Simulation summary

Calculations on Sc14ThN15 [I4/m] with r2SCAN yield a magnetic moment per formula unit of 0.00 μB. With PBEsol, we obtain for Au3MoTe3 [Pm, No. 6] a magnetic moment of 0.00 μB per formula unit. Calculations on Au4Sn4Th3 [I-42m, No. 121] with r2SCAN yield a net moment per formula unit of 0.00 μB. Calculations on B2Fe4MnP [I4/mcm, No. 140] with r2SCAN yield a magnetic moment per formula unit of 11.19 μB. With HSE06, we obtain for La3N2Sn [Pmmn, No. 59] a total spin moment of 0.00 μB/formula unit. With r2SCAN, we obtain for Ba24Mo7O48Ru [P-1, No. 2] (remark: the magnetic order is undecided) a total spin moment of 2.00 μB per formula unit. Calculations on O3Sc2 [C2/m, No. 12] with r2SCAN yield a magnetic moment per formula unit of 0.00 μB. Calculations on Br8Ca3Cs2 [R-3m, No. 166] with r2SCAN yield a total spin moment per formula unit of 0.00 μB. Calculations on Hf2O8TaTi [P2, No. 3] with WC (remark: another spin order may be lower) yield a net magnetic moment of 0.79 μB per formula unit. Calculations on P3Pr4Pt [Pm-3m, No. 221] with r2SCAN (remark: 4f moments left out) yield a total spin moment of 0.00 μB per formula unit. Calculations on ClINb [F-43m, No. 216] with r2SCAN yield a total magnetization of 0.00 μB per formula unit. With PBEsol, we obtain for FeMn4Ni4Pt [P4mm, No. 99] (remark: another spin order may be lower) a net moment of 19.54 μB/formula unit. With r2SCAN+rVV10, we obtain for LuGeSe3 [P-31m] a total magnetic moment of 0.00 μB/formula unit. Calculations on NiO8Re2 [P-3m1, No. 164] with r2SCAN+U+rVV10 (remark: the magnetic order is undecided) yield a magnetic moment of 2.00 μB/formula unit. Calculations on AlNbZn2 [P4_2/mmc, No. 131] with r2SCAN yield a magnetic moment of 0.00 μB/formula unit. With PBE, we obtain for Ca4Ni19In5 [Pm] (remark: another spin order may be lower) a magnetic moment per formula unit of 2.8 μB. Calculations on B20 MnSi with r2SCAN yield a magnetic moment per formula unit of 1.96 μB. With LDA, we obtain for B2CoFe2Ni [Fmm2, No. 42] (remark: doubtful; another spin order may be lower) a magnetic moment of 3.47 μB per formula unit. Calculations on V13Al3 [Amm2] with r2SCAN yield a total magnetic moment of 0.00 μB per formula unit. Calculations on Cd2Cu4MgMn [P4/mmm, No. 123] with AM05 yield a net moment per formula unit of 0.00 μB. Calculations on BGaSc [P-3m1, No. 164] with r2SCAN yield a magnetic moment per formula unit of 0.00 μB. With HSE06+D3, we obtain for AsIn2P [I-42d, No. 122] a magnetic moment of 0.00 μB per formula unit. With r2SCAN+rVV10, we obtain for ZnBe3Se4 [C2] a magnetic moment of 0.00 μB per formula unit. With r2SCAN, we obtain for Ba3In4O9 [R32, No. 155] a magnetic moment of 0.00 μB per formula unit.